Crystal; Space group; System; Functional; Remark; Result
SrPdF6 (strontium palladium fluoride); Fm-3m, cubic; +2% biaxial strain in the (001) plane; DFT (r2SCAN); -; static relative permittivity 4.6
NaGaO2; Pna21; Yb on Na's site; r2SCAN with HSE06 band edges; further charges may be stable; emission bandwidth at 300 K for hole capture by a center of charge +1 0.52 eV
C10H8Dy2N4O14S; C2/c; -; r2SCAN+rVV10; 4f levels left out; "monolayer electron affinity 2.35 eV; monolayer thickness between outermost atomic centers 10.96 angstrom; interlayer spacing in the crystal 9.90 angstrom; min. interlayer contact length 1.70 angstrom"
Fe3Co4Ge; P4/mmm; -; DFT (r2SCAN); -; N(E_F) 0.24 per eV per atom